DFT results

orthorhombic intermetallic Ni5Zn2 (Cccm, orthorhombic) was studied in DFT-r2SCAN, where its energy above the convex hull equals 110 meV/atom, its cohesive energy of the solid equals 3.78 eV per atom, its electronic DOS g(EF) equals 0.88 per eV per atom, its Sommerfeld parameter γ from the bare DOS at EF equals 14.49 mJ/(mol K²) and its density equals 8.71 g/cm3.

Within DFT-r2SCAN, tetragonal intermetallic Sc5Au4Al (P4/mmm, tetragonal) is found to have an energy above the convex hull of 27 meV/atom, a cohesive energy of the solid of 4.52 eV per atom, an electronic DOS g(EF) of 0.59 per eV per atom, a Sommerfeld parameter γ from the bare DOS at EF of 13.9 mJ/(mol K²), a density of 8.90 g/cm3 and a ΔEf with SOC of -0.804 eV per atom.

tetragonal intermetallic HfRu2Zn (P4/mmm, tetragonal) was studied in DFT-r2SCAN, where its energy above the convex hull equals 96 meV/atom, its cohesive energy of the solid equals 5.50 eV per atom, its electronic DOS g(EF) equals 0.77 per eV per atom, its Sommerfeld parameter γ from the bare DOS at EF equals 7.28 mJ/(mol K²), its density equals 12.29 g/cm3 and its ΔEf with SOC equals -0.398 eV per atom.

Within DFT-r2SCAN, rhombohedral intermetallic La2YMg9 (R-3m, rhombohedral) is found to have an energy above the convex hull of 59 meV/atom, a cohesive energy of the solid of 2.36 eV per atom, an electronic DOS g(EF) of 0.75 per eV per atom, a Sommerfeld parameter γ from the bare DOS at EF of 21.4 mJ/(mol K²) and a density of 3.03 g/cm3.

Within DFT-r2SCAN, Au is found to have an energy above the convex hull of 0.0 meV/atom, a cohesive energy of the solid of 3.42 eV per atom, an electronic DOS g(EF) of 0.27 per eV per atom, a Sommerfeld parameter γ from the bare DOS at EF of 0.63 mJ/(mol K²) and a density of 18.65 g/cm3. Measurements on it find a cohesive energy of 3.82 eV per atom (298 K), a Sommerfeld coefficient of 0.729 mJ/(mol K²) (critically evaluated literature value) and a density of 19.32 g/cm³ (ccp, 293 K).

Within DFT-r2SCAN, MnPd7 (Fm-3m) is found to have an energy above the convex hull of 0.0 meV/atom, a cohesive energy of the solid of 4.19 eV per atom, an electronic DOS g(EF) of 1.10 per eV per atom, a Sommerfeld parameter γ from the bare DOS at EF of 20.64 mJ/(mol K²) and a density of 11.13 g/cm3.

Within DFT-r2SCAN, YSc3Hf2N6 (C2/m) is found to have an energy above the convex hull of 38 meV/atom, a cohesive energy of the solid of 6.89 eV per atom, an electronic DOS g(EF) of 0.18 per eV per atom, a Sommerfeld parameter γ from the bare DOS at EF of 5.2 mJ/(mol K²), a density of 7.71 g/cm3 and a ΔEf with SOC of -2.079 eV per atom.

monoclinic Fe3MnCa2Sr2O12 (Pm, monoclinic) was studied in r²SCAN+U, where its energy above the convex hull equals 26 meV/atom, its electronic DOS g(EF) equals 0.11 per eV per atom, its Sommerfeld parameter γ from the bare DOS at EF equals 5.2 mJ/(mol K²) and its density equals 5.05 g/cm3.

Within DFT-r2SCAN, rhombohedral intermetallic ScZr3Ni8 (R3m, rhombohedral) is found to have an energy above the convex hull of 33 meV/atom, a cohesive energy of the solid of 5.28 eV per atom, an electronic DOS g(EF) of 0.73 per eV per atom, a Sommerfeld parameter γ from the bare DOS at EF of 20.8 mJ/(mol K²) and a density of 7.98 g/cm3.

Ni2Cu (Immm) was studied in DFT-r2SCAN, where its energy above the convex hull equals 60 meV/atom, its cohesive energy of the solid equals 4.34 eV per atom, its electronic DOS g(EF) equals 1.15 per eV per atom, its Sommerfeld parameter γ from the bare DOS at EF equals 8.16 mJ/(mol K²) and its density equals 9.27 g/cm3.

Within DFT-r2SCAN, tetragonal intermetallic Zr4NbAl3 (I4/mcm, tetragonal) is found to have an energy above the convex hull of 19 meV/atom, a cohesive energy of the solid of 5.42 eV per atom, an electronic DOS g(EF) of 0.62 per eV per atom, a Sommerfeld parameter γ from the bare DOS at EF of 11.76 mJ/(mol K²) and a density of 5.61 g/cm3.

Within DFT-r2SCAN, Ti3WIr2 (Cmmm) is found to have an energy above the convex hull of 0.0 meV/atom, a cohesive energy of the solid of 6.78 eV per atom, an electronic DOS g(EF) of 0.34 per eV per atom, a Sommerfeld parameter γ from the bare DOS at EF of 4.86 mJ/(mol K²), a density of 13.1 g/cm3 and a ΔEf with SOC of -0.728 eV per atom.

orthorhombic intermetallic Sc2Mg5Al (Amm2, orthorhombic) was studied in DFT-r2SCAN, where its energy above the convex hull equals 49 meV/atom, its cohesive energy of the solid equals 2.63 eV per atom, its electronic DOS g(EF) equals 0.58 per eV per atom, its Sommerfeld parameter γ from the bare DOS at EF equals 10.88 mJ/(mol K²) and its density equals 2.30 g/cm3.

Within DFT-r2SCAN, tetragonal intermetallic La2NiAl7 (I41md, tetragonal) is found to have an energy above the convex hull of 13 meV/atom, a cohesive energy of the solid of 4.30 eV per atom, an electronic DOS g(EF) of 0.21 per eV per atom, a Sommerfeld parameter γ from the bare DOS at EF of 4.9 mJ/(mol K²) and a density of 4.33 g/cm3.

hexagonal Ti3N2S (P63/mmc, hexagonal) was studied in DFT-r2SCAN, where its energy above the convex hull equals 77 meV/atom, its cohesive energy of the solid equals 6.20 eV per atom, its electronic DOS g(EF) equals 0.33 per eV per atom, its Sommerfeld parameter γ from the bare DOS at EF equals 4.68 mJ/(mol K²) and its density equals 5.08 g/cm3.

trigonal cesium rubidium scandium bromide (Cs3RbSc2Br9) (P-3m1, trigonal) was studied in r²SCAN+rVV10, where its energy above the convex hull equals 51 meV/atom, its cohesive energy of the solid equals 3.63 eV per atom, its electronic DOS g(EF) equals 0.22 per eV per atom, its Sommerfeld parameter γ from the bare DOS at EF equals 8.0 mJ/(mol K²) and its density equals 3.85 g/cm3.

Within DFT-r2SCAN, cubic intermetallic BaPdIn (P213, cubic) is found to have an energy above the convex hull of 21 meV/atom, a cohesive energy of the solid of 3.51 eV per atom, an electronic DOS g(EF) of 0.57 per eV per atom, a Sommerfeld parameter γ from the bare DOS at EF of 3.99 mJ/(mol K²) and a density of 6.31 g/cm3.

Within DFT-r2SCAN, trigonal nickel gold arsenide (NiAuAs2) (P-3m1, trigonal) is found to have an energy above the convex hull of 129 meV/atom, a cohesive energy of the solid of 3.54 eV per atom, an electronic DOS g(EF) of 0.38 per eV per atom, a Sommerfeld parameter γ from the bare DOS at EF of 3.56 mJ/(mol K²), a density of 9.89 g/cm3 and a ΔEf with SOC of -0.081 eV per atom.

hexagonal intermetallic YbCdPb (P-62m, hexagonal) was studied in DFT-r2SCAN, where its energy above the convex hull equals 0.0 meV/atom, its cohesive energy of the solid equals 2.44 eV per atom, its electronic DOS g(EF) equals 0.32 per eV per atom, its Sommerfeld parameter γ from the bare DOS at EF equals 2.25 mJ/(mol K²), its density equals 10.08 g/cm3 and its ΔEf with SOC equals -0.474 eV per atom.

Within DFT-r2SCAN, monoclinic intermetallic Mg3In4Sn4 (C2/m, monoclinic) is found to have an energy above the convex hull of 79 meV/atom, a cohesive energy of the solid of 2.55 eV per atom, an electronic DOS g(EF) of 0.38 per eV per atom, a Sommerfeld parameter γ from the bare DOS at EF of 9.8 mJ/(mol K²), a density of 5.98 g/cm3 and a ΔEf with SOC of -0.028 eV per atom.

orthorhombic PtRh2Mg3Y2La (Amm2, orthorhombic) was studied in DFT-r2SCAN, where its energy above the convex hull equals 8 meV/atom, its cohesive energy of the solid equals 4.52 eV per atom, its electronic DOS g(EF) equals 0.58 per eV per atom, its Sommerfeld parameter γ from the bare DOS at EF equals 12.33 mJ/(mol K²), its density equals 6.80 g/cm3 and its ΔEf with SOC equals -0.752 eV per atom.

tetragonal yttrium scandium antimonide (Y2ScSb2) (P4/mbm, tetragonal) was studied in r²SCAN+rVV10, where its energy above the convex hull equals 80 meV/atom, its cohesive energy of the solid equals 4.80 eV per atom, its electronic DOS g(EF) equals 0.55 per eV per atom, its Sommerfeld parameter γ from the bare DOS at EF equals 6.45 mJ/(mol K²), its density equals 5.85 g/cm3 and its ΔEf with SOC equals -1.100 eV per atom.

Within DFT-r2SCAN, monoclinic intermetallic CaAu11In (C2/m, monoclinic) is found to have an energy above the convex hull of 35 meV/atom, a cohesive energy of the solid of 3.46 eV per atom, an electronic DOS g(EF) of 0.28 per eV per atom, a Sommerfeld parameter γ from the bare DOS at EF of 8.6 mJ/(mol K²), a density of 15.25 g/cm3 and a ΔEf with SOC of -0.216 eV per atom.

cubic intermetallic CaLaPdGa (F-43m, cubic) was studied in DFT-r2SCAN, where its energy above the convex hull equals 105 meV/atom, its cohesive energy of the solid equals 3.86 eV per atom, its electronic DOS g(EF) equals 0.74 per eV per atom, its Sommerfeld parameter γ from the bare DOS at EF equals 6.92 mJ/(mol K²) and its density equals 6.02 g/cm3.

Within DFT-r2SCAN, CrCo2Ru (P4/mmm) is found to have an energy above the convex hull of 97 meV/atom, a cohesive energy of the solid of 4.71 eV per atom, an electronic DOS g(EF) of 0.70 per eV per atom, a Sommerfeld parameter γ from the bare DOS at EF of 6.64 mJ/(mol K²) and a density of 9.21 g/cm3.

orthorhombic intermetallic MnNi6Zn5 (Cmmm, orthorhombic) was studied in DFT-r2SCAN, where its energy above the convex hull equals 14 meV/atom, its cohesive energy of the solid equals 3.46 eV per atom, its electronic DOS g(EF) equals 0.28 per eV per atom, its Sommerfeld parameter γ from the bare DOS at EF equals 8.0 mJ/(mol K²) and its density equals 8.71 g/cm3.

Within DFT-r2SCAN, triclinic intermetallic Ti6Nb2Pd (P-1, triclinic) is found to have an energy above the convex hull of 66 meV/atom, a cohesive energy of the solid of 5.09 eV per atom, an electronic DOS g(EF) of 1.23 per eV per atom, a Sommerfeld parameter γ from the bare DOS at EF of 26.01 mJ/(mol K²) and a density of 6.31 g/cm3.

Hf4C2AsP (P-6m2) was studied in DFT-r2SCAN, where its energy above the convex hull equals 50 meV/atom, its cohesive energy of the solid equals 7.04 eV per atom, its electronic DOS g(EF) equals 0.41 per eV per atom, its Sommerfeld parameter γ from the bare DOS at EF equals 7.84 mJ/(mol K²), its density equals 11.3 g/cm3 and its ΔEf with SOC equals -1.168 eV per atom.

Within DFT-r2SCAN, monoclinic yttrium platinum silicide (Y3PtSi3) (C2/m, monoclinic) is found to have an energy above the convex hull of 9 meV/atom, a cohesive energy of the solid of 5.64 eV per atom, an electronic DOS g(EF) of 0.53 per eV per atom, a Sommerfeld parameter γ from the bare DOS at EF of 8.75 mJ/(mol K²), a density of 6.33 g/cm3 and a ΔEf with SOC of -1.055 eV per atom.

Y6AgTe5 (C2/m) was studied in r²SCAN+rVV10, where its energy above the convex hull equals 3 meV/atom, its cohesive energy of the solid equals 4.84 eV per atom, its electronic DOS g(EF) equals 0.36 per eV per atom, its Sommerfeld parameter γ from the bare DOS at EF equals 10.2 mJ/(mol K²), its density equals 6.16 g/cm3 and its ΔEf with SOC equals -1.359 eV per atom.

Within r²SCAN+rVV10, monoclinic MnSbSe4 (P2/m, monoclinic) is found to have an energy above the convex hull of 37 meV/atom, a cohesive energy of the solid of 3.27 eV per atom, an electronic DOS g(EF) of 0.36 per eV per atom, a Sommerfeld parameter γ from the bare DOS at EF of 5.04 mJ/(mol K²), a density of 5.75 g/cm3 and a ΔEf with SOC of -0.423 eV per atom.

hexagonal intermetallic Y3Pd3Ag2 (P63/mcm, hexagonal) was studied in DFT-r2SCAN, where its energy above the convex hull equals 91 meV/atom, its cohesive energy of the solid equals 4.42 eV per atom, its electronic DOS g(EF) equals 0.66 per eV per atom, its Sommerfeld parameter γ from the bare DOS at EF equals 12.48 mJ/(mol K²) and its density equals 7.74 g/cm3.